{"formula": "Cu2InBSe4", "sg": "I-42m, no. 121", "xc": "r2SCANh", "unit-cell volume (Z = 2) [Å³]": 325.1}
{"formula": "Sr2UO2N2", "sg": "I4/mmm, no. 139", "xc": "r²SCAN", "volume of the unit cell (14 atoms) [Å³]": 232.1, "volume per atom [Å³]": 16.58}
{"formula": "Ir3Cu", "sg": "Pmmm, no. 47", "xc": "HSE", "volume of the conventional unit cell (Z = 1) [Å³]": 54.01}
{"formula": "Y3AgAl3Si2", "sg": "P-62m, no. 189", "xc": "MS-PBEl", "unit-cell volume (Z = 1) [Å³]": 179.9}